Simulation summary

* Cu2Au5Al [Pbam, orthorhombic]: r2SCAN real part ε1 of the complex permittivity for 633 nm light -12, imaginary part of the dielectric function at 633 nm 6.8